Calculated properties

Q: What does r2SCAN meta-GGA give for rhombohedral NaCd2Zn2As3 (space group R-3m, rhombohedral)?
A: The NN Zn–As separation is 2.45 Å, the NN Cd–As separation is 2.68 Å and the NN Na–As separation is 3.14 Å.

Q: What does r²SCAN+rVV10 give for La5Ge2Sb2 (space group Cmce)?
A: The NN La–Ge separation is 3.12 Å and the NN La–Sb separation is 3.26 Å.

Q: What does r²SCAN+rVV10 give for monoclinic Fr2Cr3Se6 (space group C2/m, monoclinic)?
A: The NN Cr–Se separation is 2.54 Å and the NN Fr–Se separation is 3.58 Å.

Q: What does r2SCAN meta-GGA give for cubic ZnF3 (space group Pm-3m, cubic)?
A: The NN Zn–F separation is 1.90 Å.

Q: What does r2SCAN meta-GGA give for tetragonal CsLu(BH4)4 (space group I41/a, tetragonal)?
A: The NN B–H separation is 1.20 Å, the NN Lu–H separation is 2.24 Å and the NN Cs–H separation is 3.15 Å.

Task: estimate the r2SCAN meta-GGA result for LaMg3In2 (space group C2/m).
Answer: NN Mg–In separation 2.90 Å and NN La–In separation 3.39 Å

Q: What does r2SCAN meta-GGA give for monoclinic Pt7Ag4 (space group C2/m, monoclinic)?
A: The NN Ag–Ag separation is 2.73 Å and the NN Pt–Pt separation is 2.74 Å.

Task: estimate the r²SCAN+rVV10 result for trigonal Rb2LiRuCl6 (space group P-3m1, trigonal).
Answer: NN Ru–Cl separation 2.38 Å, NN Li–Cl separation 2.49 Å and NN Rb–Cl separation 3.45 Å